Simulation summary

We ran DFT-r2SCAN on Nb2P4O15 in P21 and found that its heat of formation is -2.50 eV per atom.
We ran DFT-r2SCAN on monoclinic Ti₈C₂N₃ in C2/m and found that its heat of formation is -1.32 eV per atom.
When hexagonal Ni₂P in P6̄2m is calculated with r2SCAN+rVV10, the heat of formation is -0.51 eV per atom. As measured, it has a formation enthalpy of -44 kcal/mol (298 K).
We ran DFT-r2SCAN on monoclinic SrGeSe₂ in P2₁/c and found that its heat of formation is -1.24 eV per atom.
When orthorhombic Sc₃N₂S in Immm is calculated with DFT-r2SCAN, the heat of formation is -2.05 eV per atom.
We ran DFT-r2SCAN on monoclinic K₂PdO₃ in C2/m and found that its heat of formation is -1.03 eV per atom.
When cubic BaLaPd₄ in F4̄3m is calculated with DFT-r2SCAN, the heat of formation is -0.69 eV per atom.
When Pd6BP in P-31c is calculated with DFT-r2SCAN, the heat of formation is -0.35 eV per atom.